DFT results

Within vdW-DF3-opt2, a (101) slab of tetragonal BaIn2Te4 in P4/nbm (10.9 Å thick) is found to have a theoretical E_gap of 1.0 eV. Within r²SCAN+D3(BJ)-ATM+SOC, triclinic Cs2Li3AgCl4I2 in P1 is found to have a theoretical E_gap of 4.1 eV. Within evGW0@r²SCAN, orthorhombic CsSr2BiO5 in Immm is found to have a theoretical E_gap of 3.4 eV. monoclinic Na3Ni2FeO6 in C2/m was studied in HSE06, where its theoretical E_gap equals 2.1 eV.